First-principles data

- tetragonal Co3Rh3Al2 (P4/mmm, #123): DFT (r2SCAN) (remark: the magnetic order is undecided) magnetic moment 6.7 μB per formula unit
- FeSi3 (P21/m): DFT (r2SCAN) magnetic moment 0.00 μB per formula unit
- rhombohedral Si2H (R-3m, #166): HSE06+D3 magnetic moment 0.00 μB per formula unit
- tetragonal VRu4Ga3 (I4/mmm, #139): DFT (r2SCAN) magnetic moment 0.00 μB per formula unit